compound	symmetry	theory	result
ordered InAs0.6P0.4	C2, No. 5	r²SCAN	rigidity modulus 31 GPa; Young's modulus 80 GPa
HgSn3SbAs	P21/m, No. 11	r2SCAN+rVV10	magnitude of CQ(As) 13.2 MHz; highest-frequency As NQR line 7.06 MHz
Heusler Pd2TiSn	Fm-3m, No. 225	r²SCAN	nearest-neighbour Pd–Sn distance 2.78 Å; nearest-neighbour Pd–Ti distance 2.78 Å
InP3O9	Cc, No. 9	r²SCAN	electron Fröhlich parameter αe 2.42; binding energy of the electron polaron 177 meV; conduction-band polaron mass 0.96 m₀; mean polar LO phonon energy 71 meV